compound  symmetry  method  result
orthorhombic Al$_2$Sc$_3$B$_2$  Cmmm, No. 65  DFT-r2SCAN  average Sc Bader charge 1.42 e; average Al Bader charge -0.70 e; average B Bader charge -1.43 e
La2YAgS5  Cmc21  DFT-r2SCAN  V/N 23.1 Å^3/atom